{"formula": "AgAuBiNi", "sg": "P3m1", "xc": "GGA-PBEsol", "unit cell volume (Z = 1) [Å³]": 74.69}